Crystal; Space group; Functional; Position of the reflectivity dip [nm]; Reflectivity at the dip wavelength [%]
HfPt9Zn2; #123; r²SCAN; 700; 51
Ac3Al4Sn2; #12; r²SCAN; 530; 47
BaMgBiSb; #139; r2SCAN+rVV10; 700; 19
HfTi3C2S2; #156; r²SCAN; 420; 32
SrLaNi8B2; #191; r²SCAN; 740; 55
Th6AsP2S3; #12; r²SCAN; 450; 14
Sc6Al2C; #225; r²SCAN; 470; 43
La3CBi; Pm-3m; r2SCAN+rVV10; 570; 25
SrZnBi2; #139; r2SCAN+rVV10; 710; 33
VWMoCr; #216; r²SCAN; 490; 56
LaIn2Ga2; #139; r²SCAN; 630; 57
Sc3MgC; #194; r²SCAN; 470; 37
BaAu2ZnSn; #119; r²SCAN; 560; 59
LaCu4Al2; #139; r²SCAN; 600; 55
Ba2CuAg; #38; r²SCAN; 450; 39
ScRuSn; #63; r²SCAN; 390; 47